Computed values

## triclinic Sb2O(SO4)(TeO3) [P-1]
r²SCAN results
EFG tensor eigenvalue Vzz for Te: -46.4 ×10²¹ V/m²
η of the EFG at Te: 0.21
EFG tensor eigenvalue Vzz for S: 2.30 ×10²¹ V/m²
η of the EFG at S: 0.86
size of the S NMR quadrupolar coupling CQ: 3.86 MHz
highest S NQR frequency: 2.15 MHz

## 1L-PdSe2/1L-MoO3
r²SCAN+rVV10 with HSE06 band edges results
remark: unreliable, as it has next to no gap
CBO (PdSe2 − MoO3): 1.44 eV

## rhombohedral BiGeTe3 [R-3]
r²SCAN+D4 results
net spin moment: 0.00 μ_B/atom

## HgCd2SeS2 [Cmc21], Tb on Hg's site, in the growth that favours it most
r²SCAN+rVV10 with HSE06 band edges results
E_f(q = +1, EF = E_VBM): -0.05 eV
E_f(q = 0, EF = E_VBM): 1.33 eV

## orthorhombic EuBr2·H2O [Pnma]
r²SCAN results
μ_Eu: 6.83 Bohr magnetons

## orthorhombic V2IrB2 [Pnnm], dilute substitutional O on the B site (O_B)
r²SCAN results
remark: with a chemical potential of -0.67 eV for the replaced atom
heat of solution ΔH_sol from the pure element: -0.34 eV

## amorphous In0.64Zn0.31W0.05Ox
r²SCAN+rVV10 results
remark: a learned potential made the glass
density: 6.661 g/cm³
E-modulus: 101.507 GPa
⟨CN_cation⟩: 5.143
mean bond length: 2.101 Å
energy of formation ΔEf: -1.759 eV atom⁻¹

## tetragonal Pd5TlAs [P4/mmm]
r²SCAN results
plasma frequency: 3.17 eV
r.m.s. Fermi speed: 6.51 ×10⁵ m/s
ρ0 × λ: 34.0 ×10⁻¹⁶ Ω m²
smallest principal plasma frequency: 2.99 eV
maximum plasma frequency: 3.50 eV
resistivity–mean free path product along the best axis: 26.1 ×10⁻¹⁶ Ω m²

## orthorhombic Ti2MnRh3 [Cmmm]
r²SCAN results
average interband ε₂ between 800 and 2500 nm: 31

## Sm3WO6(BO3) [P63], at 600 K
r²SCAN results
lattice thermal conductivity along the a axis within a single 100 nm grain: 1.5 W m-1 K-1
b-axis κph within one 100 nm crystallite: 1.5 W m-1 K-1
intragranular κ_lat along the c axis (grain size 100 nm): 1.7 W m-1 K-1

## SnGe5 [Imm2]
r²SCAN results
remark: without LO-TO splitting
highest Γ-point phonon frequency: 284 cm⁻¹

## Pb9TiO11 [P4], electrons
HSE06+SOC results
S at carrier concentration 1e+18 cm⁻³ and T = 300 K: -413 uV/K
S at carrier concentration 1e+19 cm⁻³ and T = 300 K: -224 uV/K
S at carrier concentration 1e+20 cm⁻³ and T = 300 K: -95 uV/K
S at carrier concentration 1e+21 cm⁻³ and T = 300 K: -25 uV/K